Simulation summary

At the r2SCAN+rVV10 level, tetragonal Sc₁₅N₁₇ [P4/mmm, no. 123] shows a volume of the unit cell of 374.1 Å³ and a number of atoms in the cell of 32.

According to r2SCAN+rVV10, C9H6BrNO2 [P21/c] has a volume of the unit cell (76 atoms) of 839.8 Å³.

According to revPBE, Fe2OSe [R-3m] (remark: not the ground state) has a volume of the unit cell (hexagonal axes) of 167.5 Å³, a number of atoms in the cell of 12 and a volume per atom of 13.95 Å³.

According to revPBE, hexagonal Ag₄CuAl₅ [P6̄m2, no. 187] has a volume of the unit cell (Z = 1) of 166.7 Å³ and a volume per atom of 16.67 Å³.

At the DFT-PBE level, rhombohedral TiPtSi₄ [R3̄m, no. 166] shows a volume of the unit cell (hexagonal axes) of 291.3 Å³ and a number of atoms in the cell of 18.

According to r2SCAN+U, monoclinic Ba₃Zr₂MoO₉ [C2/m, no. 12] has a volume of the unit cell (30 atoms) of 433.8 Å³.

According to DFT-HSE06, La2FeGaO6 [P21/c] has a volume of the unit cell (20 atoms) of 239.8 Å³ and a volume per atom of 11.99 Å³.

According to DFT-r2SCAN, tetragonal RaNH [I4mm, no. 107] has a volume of the unit cell (6 atoms) of 115.3 Å³.

According to SevenNet-0 (machine-learned potential), rhombohedral Ti₂Mn₃Fe [R3̄m, no. 166] has a volume of the unit cell (hexagonal axes) of 226.2 Å³ and a number of atoms in the cell of 18.

At the r2SCAN+rVV10 level, tetragonal Ag₂MgSnTe₄ [I4̄2m, no. 121] shows a volume of the unit cell of 529.0 Å³ and a number of atoms in the cell of 16.

At the DFT-r2SCAN level, orthorhombic RbAuS₂ [Cmcm, no. 63] shows a volume of the unit cell of 552.8 Å³, a number of formula units Z of 4 and a volume per atom of 34.55 Å³.

At the DFT-PBEsol level, orthorhombic TiTaGe₂Si₂ [F222, no. 22] shows a volume of the unit cell (24 atoms) of 356.5 Å³.